First-principles data

Al4NiCo2Pt (space group P4/mmm) by PBE → conventional cell volume 99.99 Å³, number of atoms in the cell 8
SbTeI (antimony telluroiodide) (space group C2/m) by r2SCAN → conventional cell volume 453.5 Å³, number of formula units Z 4
HfSSe (space group R3m) by LDA → conventional cell volume (hexagonal axes, 9 atoms) 195.9 Å³, volume per atom 21.77 Å³
Mn2BaAs2O (space group P4/mmm) by PBEsol → conventional cell volume (Z = 1) 106.1 Å³